Calculated properties

Crystal; Space group; Method; Result
hexagonal Co3FeScTi; P63/mmc; PBE; "volume of the conventional unit cell 314.9 Å³; number of formula units Z 4"
AlCoNi2C; P4/mmm; PET-OMat-S (machine-learned potential); "volume of the conventional unit cell 52.94 Å³; number of formula units Z 1"
orthorhombic CGeSiSn; Pmm2; PET-OMat-S (machine-learned potential); volume of the conventional unit cell (4 atoms) 75.24 Å³
orthorhombic Ge2N2O; Cmc21; PBE; "volume of the conventional unit cell 285.7 Å³; number of formula units Z 4"